orthorhombic BaOsO5 (Imm2, #44)
functional: r2SCAN meta-GGA
ΔE_hull: 50 meV atom⁻¹
cohesive energy: 5.16 eV/atom
theoretical density: 5.26 g/cc
formation energy with SOC: -1.679 eV/atom

CsNaBr2 (P4/nmm)
functional: r2SCAN+rVV10
ΔE_hull: 55 meV atom⁻¹
cohesive energy: 3.09 eV/atom
theoretical density: 3.54 g/cc

Fr3OsH7 (Fmm2)
functional: r2SCAN meta-GGA
ΔE_hull: 0.0 meV atom⁻¹
theoretical density: 6.93 g/cc
formation energy with SOC: -0.282 eV/atom

monoclinic Na3SiTe3 (P2_1/c, #14)
functional: r2SCAN+rVV10
ΔE_hull: 4 meV atom⁻¹
cohesive energy: 3.05 eV/atom
theoretical density: 3.75 g/cc
formation energy with SOC: -0.800 eV/atom
lab value: density = 3.7 g/cm³ (K6Sn2Te6 type, direct density measurement)